Calculated properties

| formula | symmetry | functional | lowest optical phonon at the zone centre (negative if imaginary) [cm⁻¹] | resistivity from phonons at 300 K (in the basal plane) [μΩ cm] | resistivity from phonons at 300 K (along c) [μΩ cm] | electron-phonon coupling constant λ | electrons' mean free path at 300 K [nm] |
|---|---|---|---|---|---|---|---|
| Ta6CN2 | P312 | DFT-PBEsol | 124.2 | 26.22 | 15.84 | 0.300 | 8.232 |